r2SCAN+rVV10 predicts that C16H12N6Pd (space group P2_1/c, #14) has a volume per atom of 9.9 Å3/atom.